YCa4Te5 [I4/mmm, No. 139] by r2SCAN+rVV10 → visible transmittance T_vis at a film thickness of 10 nm 89 %, hyperbolic window width 0.33 eV, mean imaginary dielectric constant ε₂ due to interband transitions at wavelengths of 800 to 2500 nm 4.2
Cu2TeS [P-4m2, No. 115] by r2SCAN → visible transmittance T_vis at a film thickness of 10 nm 83 %, hyperbolic window width 0.00 eV, mean imaginary dielectric constant ε₂ due to interband transitions at wavelengths of 800 to 2500 nm 24
LiY2Ti2O5S2 [Immm] by r2SCAN → visible transmittance T_vis at a film thickness of 10 nm 93 %, hyperbolic window width 0.50 eV, mean imaginary dielectric constant ε₂ due to interband transitions at wavelengths of 800 to 2500 nm 2.8
TaTi2Zr3N6 [C2/m, No. 12] by r2SCAN → visible transmittance T_vis at a film thickness of 10 nm 55 %, hyperbolic window width 0.00 eV, mean imaginary dielectric constant ε₂ due to interband transitions at wavelengths of 800 to 2500 nm 18
CaY2Se3 [P-3m1] by r2SCAN → visible transmittance T_vis at a film thickness of 10 nm 78 %, hyperbolic window width 0.69 eV, mean imaginary dielectric constant ε₂ due to interband transitions at wavelengths of 800 to 2500 nm 13
lanthanum carbide [C2/c, No. 15] by r2SCAN → visible transmittance T_vis at a film thickness of 10 nm 79 %, hyperbolic window width 0.00 eV, mean imaginary dielectric constant ε₂ due to interband transitions at wavelengths of 800 to 2500 nm 12
Bi2La5O12 [C2/m, No. 12] by r2SCAN → visible transmittance T_vis at a film thickness of 10 nm 91 %, hyperbolic window width 0.62 eV, mean imaginary dielectric constant ε₂ due to interband transitions at wavelengths of 800 to 2500 nm 0.05
Sr2RuAuN [P4/mmm] by r2SCAN → visible transmittance T_vis at a film thickness of 10 nm 43 %, hyperbolic window width 0.00 eV, mean imaginary dielectric constant ε₂ due to interband transitions at wavelengths of 800 to 2500 nm 21
Y3SrS4 [Cmmm, No. 65] by r2SCAN → visible transmittance T_vis at a film thickness of 10 nm 85 %, hyperbolic window width 0.00 eV, mean imaginary dielectric constant ε₂ due to interband transitions at wavelengths of 800 to 2500 nm 7.3
Ag2Sr3O5 [Immm, No. 71] by r2SCAN → visible transmittance T_vis at a film thickness of 10 nm 88 %, hyperbolic window width 1.74 eV, mean imaginary dielectric constant ε₂ due to interband transitions at wavelengths of 800 to 2500 nm 3.6